DFT results

r2SCAN+rVV10 predicts that amorphous Si74Y15Ca11 oxynitride with 48% N (remark: a learned potential made the glass) has a mass density ρm of 3.22 g/cm3.
r2SCAN meta-GGA gives YNi2Ga in Pmma a n(Y 4d) per atom summed over filled states of 2.2, an occupied Y 4d band centre relative to EF of -2.61 eV, a n(Ni 3d) per atom summed over filled states of 8.9, an occupied Ni 3d band centre relative to EF of -1.97 eV, a n(Ga 4s) per atom summed over filled states of 1.2 and an occupied Ga 4s band centre relative to EF of -6.89 eV.
r2SCAN+rVV10 with HSE06 band edges predicts that an As antisite on the Te site (AsTe) in AgAl3As2Te2 in P-4m2 (in the growth that favours it most) has a formation energy with the Fermi level at midgap of 0.27 eV.
r2SCAN+rVV10 predicts that Cd(0001) on LiCl(110) has an interfacial distance of 3.22 Å.
r2SCAN meta-GGA predicts that LiGe3P3 in Pbam has a compression modulus of 36 GPa.
r2SCAN+rVV10 predicts that C20H18CdN2O10 in P-1 has a n(N 2p) per atom summed over filled states of 3.0, a mean energy of the filled nitrogen 2p states measured from the valence band edge of -7.25 eV, a n(H 1s) per atom summed over filled states of 0.6, a mean energy of the filled hydrogen 1s states measured from the valence band edge of -7.12 eV, a n(Cd 4d) per atom summed over filled states of 10 and a mean energy of the filled cadmium 4d states measured from the valence band edge of -7.29 eV.
r2SCAN+rVV10 gives K2AcScTe4 in P2/m an E_above_hull of 48 meV per atom, an energy of cohesion of 4.06 eV atom⁻¹, a crystallographic density Dx of 4.88 g/cm3 and a formation energy per atom including spin-orbit coupling of -1.567 eV atom⁻¹.
r2SCAN+rVV10 predicts that amorphous 54HfO2–24SiO2–11TiO2–11ZrO2 (mol%) (remark: a learned potential made the glass; this method failed its lab check; its conductivities tend to be low) has a diffuson thermal conductivity (Allen-Feldman) at room temperature of 0.757 W/(m K) and a thermal diffusivity a (T = 300 K) of 0.316 mm²/s.
r2SCAN meta-GGA gives ordered NaAl0.5Ga0.5Se2 in I-42m a frequency of the lowest Γ-point optical mode (negative values denote imaginary frequencies) of 66.39 1/cm, a relative permittivity εr (electronic contribution, averaged over directions) of 5.375, a mean long-wavelength refractive index of 2.318 and a refractive index difference ne − no of 0.262.
r2SCAN+DMFT at 600 K with a fixed double counting, paramagnetic, with an assumed rate for phonons predicts that Fe2Ni7 in P-31m has an electrical resistivity at 600 K from dynamical mean-field theory of 54 μΩ·cm and a thermoelectric power calculated within DMFT at 600 K of 19.3 μV/K.
DFT (PBEsol) predicts that KRb3SeSO6 in P3m1 (remark: doubtful: the cell and its end members may not have kept one structure) has a ΔE_mix vs. P3m1 K4SeSO6 and P3m1 Rb4SeSO6 of -12.44 meV per atom.
r2SCAN+rVV10 with HSE06 band edges gives Im-3m Mo(110) on I-42d CuGaSe2(101) (remark: this method failed a lab check: a barrier's change between two metals on one substrate) a Schottky barrier to the conduction band of 0.827 eV and a Schottky barrier to the valence band of 0.537 eV.
r2SCAN+U gives Co2MnV3(PO4)6 in P1 an n-type DOS effective mass of 8.5 m0, an effective DOS Nc (T = 300 K) of 6.3e+20 cm⁻³, a separation between the lowest conduction band and the next one of the same spin of 0.01 eV, an absolute energy difference between the majority- and minority-spin conduction band edges of 0.95 eV, an effective hole mass of 17 m0 and a valence band DOS mass of 7.7 m0.
r2SCAN+rVV10 gives AgGaTe3 in C2/c an E_above_hull of 88 meV per atom, an energy of cohesion of 2.90 eV atom⁻¹, a crystallographic density Dx of 6.53 g/cm3 and a formation energy per atom including spin-orbit coupling of -0.147 eV atom⁻¹.
r2SCAN meta-GGA gives CoGa in P21 a plasma energy of 1.88 eV, an rms band velocity at the Fermi level of 1.75 ×10⁵ m/s, a ρλ of 25.7 ×10⁻¹⁶ Ω m², a smallest principal plasma frequency of 1.20 eV, a maximum Drude plasma frequency of 2.45 eV and a resistivity × MFP along the best axis of 15.2 ×10⁻¹⁶ Ω m².
r2SCAN+rVV10 gives triclinic (NH4)2Mo4O13 a mean Bader charge on nitrogen atoms of -1.16 e, a mean Bader charge on hydrogen atoms of 0.51 e, a mean Bader charge on molybdenum atoms of 2.77 e and a mean Bader charge on oxygen atoms of -0.99 e.
PBEsol+DMFT gives C substituting for Ni in NiTa2O6 in P42/mnm (1 in 4) a largest screened d-shell local moment in the paramagnetic phase of 1.875 μ_B and a largest instantaneous d-shell moment m_inst of 1.912 μ_B.
DFT (PBEsol) gives V2Al in Cmcm a refractive index n (λ = 589 nm) of 3.505, a refractive index n (λ = 193 nm) of 1.516 and an imaginary refractive index (193 nm) of 2.140.
r2SCAN meta-GGA predicts that wurtz-kesterite Li2ZnSnSe4 has an average Bader volume per Li atom of 3.9 Å3, an average Bader volume per Zn atom of 14.9 Å3, an average Bader volume per Sn atom of 21.2 Å3 and an average Bader volume per Se atom of 38.8 Å3.
r2SCAN meta-GGA gives NiCu(10-10) surface in P63/mmc (terminated by Ni over 2 Cu) a WF of 4.84 eV.
r2SCAN+rVV10 predicts that cubic TiRu(110) deposited on cubic Ir(110) has a separation work of 5.63 J/m2, a shortest interatomic distance across the interface of 2.45 Å and a Φ(TiRu) − Φ(Ir) of -0.56 eV.
HSE06 hybrid DFT predicts that the Zn–F complex (Zn_In–F_i) in c-In2O3 (remark: Zn_In–F_i can rearrange into a lower defect; F_i can rearrange into a lower defect) has a binding energy of the complex (Zn_In^- + F_i^0 ⇌ (Zn_In–F_i)^-, energy released on pairing) of 0.41 eV and a binding energy of the complex (Zn_In^- + F_i^- ⇌ (Zn_In–F_i)^2-, energy released on pairing) of -0.29 eV.
r2SCAN+rVV10 gives tetragonal ZrO2(001) deposited on HfO2(001) [Pbca], coincidence cell 2 a separation work of 3.55 J/m2, a shortest interatomic distance across the interface of 2.07 Å and an interface dipole Δ of -0.537 eV.
r2SCAN+rVV10 gives La2Zr2O5Te2 in I4/mmm an E_above_hull of 99 meV per atom, an energy of cohesion of 6.77 eV atom⁻¹, a crystallographic density Dx of 5.85 g/cm3 and a formation energy per atom including spin-orbit coupling of -3.160 eV atom⁻¹.